Computed values

crystal  symmetry  case  theory  result
MnNbO3F  P21/m, monoclinic  -  r2SCAN+U and HSE06  ε(0) 17.5
Sr2Mg16In  Cm  spin-orbit: if heavy  r2SCAN with the coupling to phonons  linear specific heat coefficient γel (r2SCAN, incl. any SOC correction) 22.84 mJ/(mol K²)
Na2MgHfS4  P2/m, monoclinic  -  r2SCAN  EFG Vzz (Mg) 0.62 ×10²¹ V/m²; (Vxx − Vyy)/Vzz at the Mg site 0.11; Mg quadrupolar coupling constant CQ (absolute value) 3.00 MHz; Mg NQR frequency ν_NQR (highest line) 0.899 MHz; EFG Vzz (Hf) -13.7 ×10²¹ V/m²; (Vxx − Vyy)/Vzz at the Hf site 0.13
Ca2VAsO7  Cm  -  PET-MAD-S 1.6 (machine-learned potential)  mean atomic volume 14.6 A^3/atom
C14H15N5O6  Pc, monoclinic  -  r2SCAN+rVV10  E above hull 324 meV atom⁻¹; cohesive energy (E_coh) 4.84 eV per atom; density 1.53 g/cm³
Nb2RhIr  P4/mmm  -  r2SCAN  ε1 at 633 nm 9.2; Im(ε) at 633 nm 31
CuGa3As2Se2  P-4m2  Se on As's site  DD-RSH-CAM  donor level (+/0) above Ev 1.29 eV; donor level (+/0) below Ec 0.00 eV
FrCrBr3  C2/m  -  r2SCAN+U+rVV10 shifted to the HSE06 gap  theoretical E_onset − Eg 0.27 eV; E_onset (direct absorption, α = 10/μm) 4.78 eV; direct optical absorption coefficient α at λ = 589 nm 0.00 per μm; ideal solar cell efficiency η (thickness L = 0.5 μm, direct absorption) 4.4 %